DFT results

RbHg3CoF9 (space group P-6c2, No. 188) was studied in PBE+U (remark: another spin order may be lower), where its net moment equals 3.00 μB/formula unit.
FeGa2Al6 (space group P-1, No. 2) was studied in r2SCAN meta-GGA (remark: the magnetic order is undecided), where its M_tot equals 0.00 μB per formula unit.
Within rev-vdW-DF2, AgTe4 (space group R-3m, No. 166) is found to have a total magnetic moment of 0.00 μB/formula unit.
Within DFT (PBEsol), MgLa2VO6 (space group R-3, No. 148) is found to have a total magnetic moment per formula unit of 1.0 μB.
Ba2Sr(BO3)2 (space group C2/m, No. 12) was studied in r2SCAN meta-GGA, where its total magnetic moment equals 0.00 μB per formula unit.
ZrRe2Si2 (space group I4/mmm, No. 139) was studied in DFT (PBE), where its net moment equals 0.00 μB/formula unit.
La3Al (space group Pm-3m, No. 221) was studied in DFT (PBE), where its magnetic moment equals 0.00 μB/formula unit.
Within r2SCAN meta-GGA, W2Ir6B (space group P-3m1, No. 164) is found to have a total spin moment of 0.00 μB/formula unit.
NbCo3Ge2 (space group P63/mmc) was studied in SOGGA, where its total spin moment equals 0.12 μB/formula unit.
LaAcNiO4 (space group I4mm, No. 107) was studied in r2SCAN meta-GGA, where its M_tot equals 0.00 μB per formula unit.
Within r²SCAN+rVV10, NaLiSr4BiAsTe2 (space group Pmmn, No. 59) is found to have a total spin moment of 0.00 μB per formula unit.
Within DFT-LDA, Tl2FeFCl3 (space group Immm, No. 71) (remark: not the ground state) is found to have a magnetic moment of 4.00 μB/formula unit.